Simulation summary

| Formula | Symmetry | Case | Theory | Average volume per atom [Å^3/atom] |
|---|---|---|---|---|
| BaAuAl₆ | P4/mmm | - | r2SCAN | 21.2 |
| La₂Y₃PdPt | P1̄ | - | r2SCAN | 28.5 |
| Hf3ZrC2N2 | Cmmm | - | r2SCAN | 12.2 |
| Mg₆Ir₂Pt | P3̄m1 | - | r2SCAN | 16.5 |
| Ca₃RhCu | P2₁/m | ε_biax = -1.6% in the (100) plane | MACE-MPA-0 (machine-learned potential) | 25.0 |
| Li₂MgGa | Fm3̄m | - | PET-OMAD-S (machine-learned potential) | 16.3 |
| RuSn4 | P3121 | - | BEEF-vdW | 24.2 |
| Ca₂Pd₃Zn | R3̄m | - | r2SCAN | 18.6 |